First-principles data

| Compound | Space group | System | Theory | Lattice thermal conductivity along the a axis within a single 100 nm grain [W m-1 K-1] | Phonon thermal conductivity in the b direction inside one 100 nm grain [W m-1 K-1] | Lattice contribution to the thermal conductivity along c within one grain of size 100 nm [W m-1 K-1] |
|---|---|---|---|---|---|---|
| monoclinic Na3RuO4 | C2/m | calculated at 300 K | r²SCAN | 1.9 | 1.5 | 1.9 |